DFT results

In3Ru (P4_2/mnm) by r2SCAN meta-GGA -> average Bader volume of Ru 20.5 Å3, average Bader volume of In 23.2 Å3
AmTlS2 (R-3m) by r2SCAN+rVV10 -> average Bader volume of Tl 30.1 Å3, average Bader volume of Am 20.2 Å3, average Bader volume of S 28.2 Å3
PbNaRbSe2 (C2/m) by r2SCAN+rVV10 -> average Bader volume of Rb 31.8 Å3, average Bader volume of Na 9.4 Å3, average Bader volume of Pb 35.1 Å3, average Bader volume of Se 46.2 Å3
columbite-type V2NiO6 by r2SCAN+U -> average Bader volume of Ni 8.4 Å3, average Bader volume of V 6.4 Å3, average Bader volume of O 11.2 Å3